r²SCAN+rVV10 gives HgIBr (Cmc2$_{1}$) a cell volume per atom of 36 Å^3/atom.